PET-OMAD-S+D3(BJ) (machine-learned potential) gives Li2ZrI6 [R-3] a unit-cell volume (hexagonal axes, 27 atoms) of 804.8 Å³.

PET-OMAD-S (machine-learned potential) gives lanthanum monosulphide (LaS) [I4/mmm, tetragonal] a unit-cell volume of 98.81 Å³ and a number of atoms in the cell of 4.

PET-OMat-S (machine-learned potential) predicts that manganese disulphide (MnS2) [Fd-3m, cubic] has a unit-cell volume (Z = 16) of 882.2 Å³.

r2SCAN+D3(BJ) predicts that CuAgS4O10 [P-1] (remark: doubtful: it relaxed to a cell whose proportions differ from the given one's by over 8%) has a unit-cell volume of 239.6 Å³ and a number of formula units Z of 1.

rVV10 predicts that VZr3Se5Te3 [P3m1, trigonal] has a unit-cell volume of 321.7 Å³ and a number of atoms in the cell of 12.

PBEsol predicts that double perovskite strontium copper tungstate has a unit-cell volume (20 atoms) of 244.6 Å³.

PBE gives Li7Au2N3 [R-3m, rhombohedral] a unit-cell volume (hexagonal axes, 36 atoms) of 424.6 Å³.

PBEsol predicts that stannite Cu2HgGeS4 [I-42m, tetragonal] has a unit-cell volume (Z = 2) of 312.1 Å³ and a volume per atom of 19.51 Å³.

r²SCAN predicts that LiCaAlH6 [P312, trigonal] has a unit-cell volume of 92.97 Å³ and a number of formula units Z of 1.

PBEsol gives Hf2VN3 [P-3m1, trigonal] (remark: doubtful) a unit-cell volume (Z = 1) of 62.48 Å³ and a volume per atom of 10.41 Å³.

SevenNet-0 (machine-learned potential) gives YHfZn2 [P4/mmm, tetragonal] a unit-cell volume of 80.94 Å³ and a number of formula units Z of 1.

LAK predicts that wurtzite gallium(III) nitride [P6_3mc, hexagonal] has a unit-cell volume (4 atoms) of 47.11 Å³ and a volume per atom of 11.78 Å³.